When CsCoFeO₄ in Cm, monoclinic is calculated with HSE06 hybrid DFT, the largest atomic moment is 3.59 μB and the magnetisation is 0.00 T.
We ran r2SCAN meta-GGA on Zn₃MoO₆ in R3, rhombohedral and found that its formation energy is -1.78 eV/atom.
We ran r²SCAN with independent particles and HSE06's gap on LuAP perovskite and found that its Abbe number is 64.8, its spread of the onset of absorption between polarisations is 0.04 eV, its electronic permittivity by independent particles is 3.69, its limiting solar efficiency of a film 500 nm thick is 0.0 % and its absorption coefficient at 589 nm is 0.00 per μm.
We ran r2SCAN meta-GGA on Ba₃ScIrO₆ in R3̄c, rhombohedral (remark: without LO-TO splitting) and found that its highest zone-center phonon is 586 cm-1.
When oxygen-site fluorine in LN-type zinc metatitanate is calculated with HSE06 hybrid DFT (remark: further charges may be stable), the transition level above valence band (+1/0) is 3.65 eV and the transition level below conduction band (+1/0) is 0.92 eV.
When SrRh₆SbAs₃ in P6̄m2, hexagonal is calculated with r2SCAN meta-GGA, the volume is 16.6 Å³/atom.
We ran r²SCAN+rVV10 on C₄H₁₂N₂O₈P₂Zn₂ in P1̄, triclinic and found that its mean Bader charge (N) is -1.14 e, its mean Bader charge (H) is 0.23 e, its mean Bader charge (Zn) is 1.39 e, its mean Bader charge (C) is 0.28 e, its mean Bader charge (P) is 3.87 e and its mean Bader charge (O) is -1.52 e.
We ran r2SCAN meta-GGA on Ba6O5F in C2/m (at 300 K) (remark: metallic, and in good metals electrons carry most of the heat; the lattice part leaves out scattering by electrons, so may be too high) and found that its lattice thermal conductivity is 3.6 W/(m K), its isotopically pure lattice thermal conductivity is 3.6 W/(m K), its lattice thermal conductivity in 100 nm grains is 2.3 W/(m K), its lattice thermal diffusivity is 2.0 mm²/s, its isochoric heat capacity is 1.84 MJ/(m³ K) and its heat capacity weighted anharmonic linewidth percent of frequency is 5.6.
We ran r²SCAN+U on MnSnO₄ in I4₁md, tetragonal and found that its largest spin moment within a sphere is 2.62 μB and its best other order less best altermagnet is -2.9 meV per magnetic atom.
When strontium-site lanthanum in Sr₂MgTeO₆ in C2/m, monoclinic (optimal growth conditions for forming the defect) is calculated with r²SCAN with HSE06 band edges (remark: further charges may be stable), the formation energy with Fermi level in mid gap is -0.55 eV.
We ran mBJ on iridium trifluoride in R3̄c, rhombohedral (remark: doubtful) and found that its electron effective mass is 2.32 m_e.
When Ba2Pt4CuGa3 in P-4m2 is calculated with r2SCAN meta-GGA, the reflectance (450 nm) is 46 %, the reflectance (550 nm) is 53 %, the reflectance (633 nm) is 56 % and the reflectance (650 nm) is 56 %.